According to r²SCAN, Mg2Zn15Al2 (R-3m) has a magnitude of CQ(Al) of 6.50 MHz and a highest pure quadrupole resonance frequency of aluminum of 1.95 MHz. At the HSE06+BSE level, Ba2ZnF6 (P-3m1) (uniaxial [0001] strain of -1.5%) shows an electron–hole binding energy of the lowest direct excitonic state of 1.749 eV and a refractive index n at 589 nm with electron-hole interaction of 1.658.